Computed values

compound	space group	theory	result
CrTi<sub>3</sub>Se<sub>8</sub>	R-3m	r2SCAN+rVV10	mean Bader basin volume (Cr) 10.3 Å³; mean Bader basin volume (Ti) 9.4 Å³; mean Bader basin volume (Se) 28.5 Å³
La6In5Sb	Immm	r2SCAN	mean Bader basin volume (La) 26.0 Å³; mean Bader basin volume (In) 34.7 Å³; mean Bader basin volume (Sb) 38.5 Å³
CsLiBr2	P4/nmm	r2SCAN+rVV10	mean Bader basin volume (Cs) 38.6 Å³; mean Bader basin volume (Li) 3.9 Å³; mean Bader basin volume (Br) 42.4 Å³
As2Se2S	C2/m	r2SCAN+rVV10	mean Bader basin volume (As) 17.9 Å³; mean Bader basin volume (Se) 30.1 Å³; mean Bader basin volume (S) 22.7 Å³
HfAu4Zn2	R-3m	r2SCAN	mean Bader basin volume (Hf) 13.1 Å³; mean Bader basin volume (Au) 21.7 Å³; mean Bader basin volume (Zn) 11.9 Å³
K<sub>2</sub>CaRhO<sub>4</sub>	P2/m	r2SCAN	mean Bader basin volume (K) 17.1 Å³; mean Bader basin volume (Ca) 11.2 Å³; mean Bader basin volume (Rh) 12.3 Å³; mean Bader basin volume (O) 13.4 Å³
LiAgPd<sub>2</sub>F<sub>6</sub>	R3	r2SCAN	mean Bader basin volume (Li) 3.3 Å³; mean Bader basin volume (Ag) 18.9 Å³; mean Bader basin volume (Pd) 14.5 Å³; mean Bader basin volume (F) 13.5 Å³
Y<sub>2</sub>IrSn	P4/mmm	r2SCAN	mean Bader basin volume (Y) 15.7 Å³; mean Bader basin volume (Ir) 28.3 Å³; mean Bader basin volume (Sn) 33.9 Å³
TaNb5Rh2	P-4m2	r2SCAN	mean Bader basin volume (Ta) 16.4 Å³; mean Bader basin volume (Nb) 15.5 Å³; mean Bader basin volume (Rh) 21.3 Å³
La<sub>2</sub>Pt<sub>4</sub>In<sub>3</sub>	Cmce	r2SCAN	mean Bader basin volume (La) 21.3 Å³; mean Bader basin volume (Pt) 24.2 Å³; mean Bader basin volume (In) 18.2 Å³
scandium(III) telluride (Sc<sub>2</sub>Te<sub>3</sub>)	R-3	r2SCAN+rVV10	mean Bader basin volume (Sc) 11.7 Å³; mean Bader basin volume (Te) 42.1 Å³
Ce<sub>2</sub>CoNi<sub>2</sub>	C2/m	r2SCAN	mean Bader basin volume (Ce) 19.8 Å³; mean Bader basin volume (Co) 16.1 Å³; mean Bader basin volume (Ni) 15.2 Å³
Na(H<sub>2</sub>SO<sub>4</sub>)<sub>3</sub>(HSO<sub>4</sub>)	P1	r2SCAN+rVV10	mean Bader basin volume (Na) 7.9 Å³; mean Bader basin volume (H) 1.4 Å³; mean Bader basin volume (S) 3.6 Å³; mean Bader basin volume (O) 16.9 Å³
KNa<sub>2</sub>TlI<sub>4</sub>	P2/m	r2SCAN+rVV10	mean Bader basin volume (K) 22.4 Å³; mean Bader basin volume (Na) 10.5 Å³; mean Bader basin volume (Tl) 33.5 Å³; mean Bader basin volume (I) 55.8 Å³
LaPt<sub>4</sub>Sn<sub>12</sub>	Im-3	r2SCAN	mean Bader basin volume (La) 25.7 Å³; mean Bader basin volume (Pt) 25.0 Å³; mean Bader basin volume (Sn) 24.7 Å³
Ba<sub>3</sub>Sc<sub>2</sub>Ge<sub>4</sub>O<sub>14</sub>	C2	r2SCAN	mean Bader basin volume (Ba) 24.3 Å³; mean Bader basin volume (Sc) 8.6 Å³; mean Bader basin volume (Ge) 8.0 Å³; mean Bader basin volume (O) 15.7 Å³
Y<sub>3</sub>RhCu<sub>3</sub>	C2/m	r2SCAN	mean Bader basin volume (Y) 16.9 Å³; mean Bader basin volume (Rh) 24.0 Å³; mean Bader basin volume (Cu) 22.2 Å³
Au<sub>2</sub>P<sub>2</sub>S<sub>6</sub>	C2/m	r2SCAN+rVV10	mean Bader basin volume (Au) 20.1 Å³; mean Bader basin volume (P) 10.7 Å³; mean Bader basin volume (S) 25.9 Å³
Zr<sub>5</sub>Si<sub>3</sub>Bi	P6<sub>3</sub>/mcm	r2SCAN	mean Bader basin volume (Zr) 16.0 Å³; mean Bader basin volume (Si) 24.8 Å³; mean Bader basin volume (Bi) 24.9 Å³
MgAg<sub>2</sub>Zn	P4/mmm	r2SCAN	mean Bader basin volume (Mg) 5.9 Å³; mean Bader basin volume (Ag) 22.5 Å³; mean Bader basin volume (Zn) 15.8 Å³
Ga<sub>2</sub>Te<sub>2</sub>Se	Cc	r2SCAN+rVV10	mean Bader basin volume (Ga) 16.9 Å³; mean Bader basin volume (Te) 40.3 Å³; mean Bader basin volume (Se) 32.4 Å³
BaSrCu2Se2F2	P4mm	r2SCAN	mean Bader basin volume (Ba) 23.8 Å³; mean Bader basin volume (Sr) 17.3 Å³; mean Bader basin volume (Cu) 14.0 Å³; mean Bader basin volume (Se) 28.2 Å³; mean Bader basin volume (F) 14.3 Å³
Ra<sub>2</sub>OsO<sub>5</sub>(OH)	Cm	r2SCAN	mean Bader basin volume (Ra) 26.6 Å³; mean Bader basin volume (Os) 9.5 Å³; mean Bader basin volume (O) 14.9 Å³; mean Bader basin volume (H) 2.7 Å³
TlCl<sub>4</sub>	C2/m	r2SCAN+rVV10	mean Bader basin volume (Tl) 17.6 Å³; mean Bader basin volume (Cl) 30.7 Å³
Sr<sub>2</sub>Ag<sub>6</sub>ZnIn	C2/m	r2SCAN	mean Bader basin volume (Sr) 21.9 Å³; mean Bader basin volume (Ag) 25.9 Å³; mean Bader basin volume (Zn) 19.1 Å³; mean Bader basin volume (In) 28.0 Å³
C4H12F6N2Si	C2/c	r2SCAN+rVV10	mean Bader basin volume (N) 10.5 Å³; mean Bader basin volume (H) 4.7 Å³; mean Bader basin volume (Si) 2.3 Å³; mean Bader basin volume (C) 7.8 Å³; mean Bader basin volume (F) 14.9 Å³
Hf<sub>3</sub>Co<sub>2</sub>	Immm	r2SCAN	mean Bader basin volume (Hf) 15.9 Å³; mean Bader basin volume (Co) 18.7 Å³
BaRh	Pnma	r2SCAN	mean Bader basin volume (Ba) 29.7 Å³; mean Bader basin volume (Rh) 30.5 Å³
YSnTe	P4/nmm	r2SCAN+rVV10	mean Bader basin volume (Y) 16.5 Å³; mean Bader basin volume (Sn) 30.1 Å³; mean Bader basin volume (Te) 37.1 Å³
KSr<sub>2</sub>PuO<sub>5</sub>	Immm	r2SCAN+U	mean Bader basin volume (K) 21.7 Å³; mean Bader basin volume (Sr) 18.0 Å³; mean Bader basin volume (Pu) 14.4 Å³; mean Bader basin volume (O) 17.3 Å³
C17H12N2O	P-1	r2SCAN+rVV10	mean Bader basin volume (C) 10.3 Å³; mean Bader basin volume (H) 6.4 Å³; mean Bader basin volume (O) 13.8 Å³; mean Bader basin volume (N) 22.1 Å³
Y<sub>6</sub>Al<sub>2</sub>CN	Fm-3m	r2SCAN	mean Bader basin volume (Y) 17.4 Å³; mean Bader basin volume (Al) 42.8 Å³; mean Bader basin volume (C) 18.9 Å³; mean Bader basin volume (N) 16.0 Å³